DFT results

Calculations on CoGaV [P-62m] with r²SCAN yield an average Bader volume per V atom of 10.2 Å^3, an average Bader volume per Co atom of 13.3 Å^3 and an average Bader volume per Ga atom of 13.4 Å^3.
Calculations on La2Pd5 [Cccm] with r²SCAN yield a formation energy of -0.76 eV atom⁻¹.
Calculations on La4Sb3O4 [Amm2] with r²SCAN yield an absorption cross section per unit volume of a small sphere in water from 400 to 700 nm of 8.3 μm²/μm³ and an absorption cross section per unit volume of a small sphere in water from 700 to 1350 nm of 12 μm²/μm³.
Calculations on AgCl5CsZn [C2/c] with r2SCAN+rVV10 yield a calculated min. direct gap of 0.40 eV.
With r²SCAN, we obtain for pyrochlore Ca2O7Ru2 a C11 of 275 GPa, a C12 of 114 GPa and a C44 of 106 GPa.
With r²SCAN, we obtain for YNi2Sn2 [I4/mmm] an Y 4d electron count per atom (filled states) of 2.1, an occupied Y 4d band center relative to the Fermi level of -2.22 eV, a Ni 3d electron count per atom (filled states) of 9.0, an occupied Ni 3d band center relative to the Fermi level of -1.76 eV, a Sn 5s electron count per atom (filled states) of 1.4 and an occupied Sn 5s band center relative to the Fermi level of -8.08 eV.
Calculations on Cu4Si [I-42m] with PET-OMat-S (machine-learned potential) yield a C11 of 105.4 GPa, a C12 of 117.0 GPa, a C13 of 104.0 GPa, a C33 of 152.5 GPa and a C44 of 24.88 GPa.
With r²SCAN, we obtain for As3SiTi2 [P-4m2] a C11 of 239 GPa, a C12 of 89.4 GPa, a C13 of 53.5 GPa, a C33 of 270 GPa, a C44 of 47.8 GPa and a C66 of 123 GPa.
Calculations on NiO4Te [P21/c] with r2SCAN+U and HSE06 yield a frequency of the highest polar LO mode of 786 cm^-1.
With r2SCAN with HSE06 band edges, we obtain for a sodium monovacancy (V_Na) in KNaNdO5Ta [P4/nmm] a number of unpaired electrons (q = +3) of 2, a number of unpaired electrons (q = +2) of 1, a number of unpaired electrons (q = +1) of 0.00, a number of unpaired electrons (q = 0) of 1 and a number of unpaired electrons (q = -1) of 0.00.
Calculations on BaFe2CmO5 [P4/mmm] with r2SCAN+U yield a number of electrons in occupied 5f states per curium atom of 7.1, an occupied Cm 5f band center relative to the VBM of -2.37 eV, an O 2p electron count per atom (filled states) of 5.1 and a centroid of the occupied O 2p PDOS (E_VBM = 0) of -4.15 eV.
With r²SCAN, we obtain for Ga3Si2Sr2 [C2/m] a partial DOS of Sr 4d states at E_F per eV and Sr atom of 0.37, a partial DOS of Ga 4s states at E_F per eV and Ga atom of 0.061, a partial DOS of Ga 4p states at E_F per eV and Ga atom of 0.29 and a partial DOS of Si 3p states at E_F per eV and Si atom of 0.22.